Simulation summary

Q: What does DFT (r2SCAN) give for monoclinic Y$_{2}$Sc$_{3}$Pd$_{2}$ (space group C2/m)?
A: The mean Bader charge on yttrium atoms is 1.14 e, the mean Bader charge on scandium atoms is 0.95 e and the mean Bader charge on palladium atoms is -2.57 e.

Task: estimate the DFT (r2SCAN) result for monoclinic Sr$_{3}$CuPtO$_{6}$ (space group C2/c).
Answer: mean Bader charge on strontium atoms 1.59 e, mean Bader charge on copper atoms 1.05 e, mean Bader charge on platinum atoms 1.47 e and mean Bader charge on oxygen atoms -1.22 e

Task: estimate the r²SCAN+rVV10 result for orthorhombic K$_{2}$HgHCl$_{5}$ (space group Cmc2$_{1}$).
Answer: mean Bader charge on potassium atoms 0.86 e, mean Bader charge on mercury atoms 0.93 e, mean Bader charge on hydrogen atoms 0.40 e and mean Bader charge on chlorine atoms -0.61 e

Q: What does DFT (r2SCAN) give for Ba5Ca4 (space group I4/mmm)?
A: The mean Bader charge on barium atoms is 0.43 e and the mean Bader charge on calcium atoms is -0.54 e.

Q: What does DFT (r2SCAN) give for Y4Pd3Si (space group Pmm2)?
A: The mean Bader charge on yttrium atoms is 1.66 e, the mean Bader charge on palladium atoms is -1.67 e and the mean Bader charge on silicon atoms is -1.61 e.

Q: What does r²SCAN+rVV10 give for triclinic C$_{16}$H$_{13}$IN$_{2}$S (space group P-1)?
A: The mean Bader charge on carbon atoms is 0.13 e, the mean Bader charge on hydrogen atoms is 0.10 e, the mean Bader charge on nitrogen atoms is -1.36 e, the mean Bader charge on sulfur atoms is 0.21 e and the mean Bader charge on iodine atoms is -0.73 e.

Q: What does DFT (r2SCAN) give for tetragonal In$_{8}$Ga (space group I4/mmm)?
A: The mean Bader charge on indium atoms is 0.02 e and the mean Bader charge on gallium atoms is -0.14 e.

Q: What does r²SCAN+rVV10 give for monoclinic BiIn$_{3}$S$_{4}$ (space group Cc)?
A: The mean Bader charge on bismuth atoms is 0.49 e, the mean Bader charge on indium atoms is 1.10 e and the mean Bader charge on sulfur atoms is -0.95 e.

Task: estimate the r²SCAN+U result for monoclinic TlNiSO$_{4}$ (space group P2$_{1}$/m).
Answer: mean Bader charge on thallium atoms 0.71 e, mean Bader charge on nickel atoms 0.86 e, mean Bader charge on sulfur atoms 4.07 e and mean Bader charge on oxygen atoms -1.41 e

Q: What does DFT (r2SCAN) give for tetragonal Sc$_{3}$AuAl$_{2}$ (space group P4/mmm)?
A: The mean Bader charge on scandium atoms is 1.43 e, the mean Bader charge on gold atoms is -1.85 e and the mean Bader charge on aluminum atoms is -1.22 e.

Q: What does DFT (r2SCAN) give for cubic MgHfIrPd (space group F-43m)?
A: The mean Bader charge on magnesium atoms is 1.60 e, the mean Bader charge on hafnium atoms is 1.76 e, the mean Bader charge on iridium atoms is -2.16 e and the mean Bader charge on palladium atoms is -1.21 e.

Task: estimate the DFT (r2SCAN) result for monoclinic Ba$_{5}$Pt$_{2}$Zn$_{5}$ (space group C2/m).
Answer: mean Bader charge on barium atoms 1.15 e, mean Bader charge on platinum atoms -1.43 e and mean Bader charge on zinc atoms -0.57 e

Q: What does r²SCAN+U give for monoclinic NiFeV$_{4}$O$_{12}$ (space group C2)?
A: The mean Bader charge on nickel atoms is 1.44 e, the mean Bader charge on iron atoms is 1.60 e, the mean Bader charge on vanadium atoms is 2.31 e and the mean Bader charge on oxygen atoms is -1.02 e.

Task: estimate the r²SCAN+rVV10 result for orthorhombic Cs$_{2}$RbMgCl$_{5}$ (space group Immm).
Answer: mean Bader charge on cesium atoms 0.85 e, mean Bader charge on rubidium atoms 0.89 e, mean Bader charge on magnesium atoms 1.74 e and mean Bader charge on chlorine atoms -0.87 e

Task: estimate the r²SCAN+U result for tetragonal VO$_{2}$ (space group I4/m).
Answer: mean Bader charge on vanadium atoms 2.21 e and mean Bader charge on oxygen atoms -1.10 e

Task: estimate the r²SCAN+rVV10 result for Pb4HgCl8 (space group C2/m).
Answer: mean Bader charge on lead atoms 1.33 e, mean Bader charge on mercury atoms 0.07 e and mean Bader charge on chlorine atoms -0.67 e